At the DFT-r2SCAN level, RhCrAs (P-62m, #189) shows a highest mode slope of 3.3 cm-1/GPa, a highest mode Gruneisen parameter of 2.04, a least Gruneisen parameter of modes from 50 cm-1 of 1.1 and a bulk modulus of 159 GPa.
According to DFT-r2SCAN, ZnF2 (Pbcn) has a highest mode slope of 6.5 cm-1/GPa, a highest mode Gruneisen parameter of 1.40, a least Gruneisen parameter of modes from 50 cm-1 of -2.8 and a bulk modulus of 110 GPa. Measurements on ZnF2 (rutile, P42/mnm) find a bulk modulus of 109.57 GPa (298 K, isothermal, Hill average of single-crystal constants, ultrasonic pulse).
At the DFT-r2SCAN level, ScAgSe2 (P-3m1, #164) shows a highest mode slope of 3.9 cm-1/GPa, a highest mode Gruneisen parameter of 1.00, a least Gruneisen parameter of modes from 50 cm-1 of 1.0 and a bulk modulus of 68 GPa.
At the DFT-r2SCAN level, Pd5La (P6/mmm, #191) shows a highest mode slope of 4.4 cm-1/GPa, a highest mode Gruneisen parameter of 2.32, a least Gruneisen parameter of modes from 50 cm-1 of 2.0 and a bulk modulus of 139 GPa.
At the DFT-r2SCAN level, TaLa6O12 (R-3, #148) (remark: In frozen waves, with the same functional and other k-points, the mode nearest to the one at 70 cm⁻¹ lies at 86, so that frequency is doubtful) shows a highest mode slope of 6.9 cm-1/GPa, a highest mode Gruneisen parameter of 1.34 and a bulk modulus of 135 GPa.
At the DFT-r2SCAN level, AlFe4 (I4/m, #87) shows a highest mode slope of 3.5 cm-1/GPa, a highest mode Gruneisen parameter of 1.48, a least Gruneisen parameter of modes from 50 cm-1 of 1.48 and a bulk modulus of 151 GPa.
According to DFT-r2SCAN, Ir2YB2 (Fddd, #70) has a highest mode slope of 6.0 cm-1/GPa, a highest mode Gruneisen parameter of 1.50, a least Gruneisen parameter of modes from 50 cm-1 of -0.06 and a bulk modulus of 208 GPa.
At the DFT-r2SCAN level, defect chalcopyrite Ga2ZnS4 (I-4, #82) shows a highest mode slope of 7.9 cm-1/GPa, a highest mode Gruneisen parameter of 1.11, a least Gruneisen parameter of modes from 50 cm-1 of 0.1 and a bulk modulus of 51 GPa.
At the DFT-r2SCAN level, PbCdYb (P-62m, #189) shows a highest mode slope of 5.0 cm-1/GPa, a highest mode Gruneisen parameter of 2.00, a least Gruneisen parameter of modes from 50 cm-1 of 1.5 and a bulk modulus of 48 GPa.
At the DFT-r2SCAN level, ZrO2 (Pca21, #29) shows a highest mode slope of 3.2 cm-1/GPa, a highest mode Gruneisen parameter of 0.91, a least Gruneisen parameter of modes from 50 cm-1 of 0.32 and a bulk modulus of 205 GPa. When ZrO2 (ZrO2 type, 7-coordinated, P21/c) is measured, the bulk modulus is 210 GPa.
At the DFT-r2SCAN level, Cu2Sb (P4/nmm) shows a highest mode slope of 3.3 cm-1/GPa, a highest mode Gruneisen parameter of 1.73, a least Gruneisen parameter of modes from 50 cm-1 of 1.5 and a bulk modulus of 101 GPa.
At the r2SCAN+rVV10 level, chalcopyrite CdGeAs2 shows a highest mode slope of 5.9 cm-1/GPa, a highest mode Gruneisen parameter of 1.42, a least Gruneisen parameter of modes from 50 cm-1 of -0.1 and a bulk modulus of 64 GPa. Measurements on it find a bulk modulus of 70 GPa.
At the DFT-r2SCAN level, Heusler Ni2TiGa (Fm-3m) shows a highest mode slope of 2.7 cm-1/GPa, a highest mode Gruneisen parameter of 1.90, a least Gruneisen parameter of modes from 50 cm-1 of 1.9 and a bulk modulus of 185 GPa.
According to DFT-r2SCAN, GaIrTh (P-62m, #189) has a highest mode slope of 2.6 cm-1/GPa, a highest mode Gruneisen parameter of 1.83, a least Gruneisen parameter of modes from 50 cm-1 of 1.4 and a bulk modulus of 138 GPa.
At the DFT-r2SCAN level, BaY2O4 (Pnma) shows a highest mode slope of 5.5 cm-1/GPa, a highest mode Gruneisen parameter of 1.18, a least Gruneisen parameter of modes from 50 cm-1 of 0.58 and a bulk modulus of 123 GPa.
At the r2SCAN+U level, BaNi2As2O8 (R-3, #148) shows a highest mode slope of 5.4 cm-1/GPa, a highest mode Gruneisen parameter of 0.34, a least Gruneisen parameter of modes from 50 cm-1 of 0.02 and a bulk modulus of 57 GPa.
At the DFT-r2SCAN level, TiGe2 (P6222) shows a highest mode slope of 3.9 cm-1/GPa, a highest mode Gruneisen parameter of 1.72, a least Gruneisen parameter of modes from 50 cm-1 of 0.7 and a bulk modulus of 124 GPa.
At the DFT-r2SCAN level, α-NaNH2 (Fddd) (remark: In frozen waves, with the same functional and other k-points, the mode nearest to the one at 20 cm⁻¹ lies at 4, so that frequency is doubtful) shows a highest mode slope of 8.0 cm-1/GPa, a highest mode Gruneisen parameter of 0.02 and a bulk modulus of 9.3 GPa.
At the DFT-r2SCAN level, Pt2Fe (I4/mmm, #139) shows a highest mode slope of 2.4 cm-1/GPa, a highest mode Gruneisen parameter of 2.14, a least Gruneisen parameter of modes from 50 cm-1 of 2.14 and a bulk modulus of 233 GPa.
At the DFT-r2SCAN level, BaIrIn2 (Cmcm) shows a highest mode slope of 2.0 cm-1/GPa, a highest mode Gruneisen parameter of 0.60, a least Gruneisen parameter of modes from 50 cm-1 of 0.3 and a bulk modulus of 45 GPa.
According to DFT-r2SCAN, SrZn2 (Imma) has a highest mode slope of 5.3 cm-1/GPa, a highest mode Gruneisen parameter of 1.40, a least Gruneisen parameter of modes from 50 cm-1 of 0.9 and a bulk modulus of 39 GPa.
According to DFT-r2SCAN, PtBaAs2 (Cmcm, #63) has a highest mode slope of 4.3 cm-1/GPa, a highest mode Gruneisen parameter of 1.73, a least Gruneisen parameter of modes from 50 cm-1 of 0.8 and a bulk modulus of 79 GPa.
According to DFT-r2SCAN, ZnK2P2O7 (P42/mnm, #136) has a highest mode slope of 5.9 cm-1/GPa, a highest mode Gruneisen parameter of 0.24, a least Gruneisen parameter of modes from 50 cm-1 of -0.1 and a bulk modulus of 51 GPa.